When orthorhombic InScSi2O7 in Imma, No. 74 is calculated with rSCAN, the unit cell volume is 410.3 Å³, the number of atoms in the cell is 44 and the volume per atom is 9.326 Å³.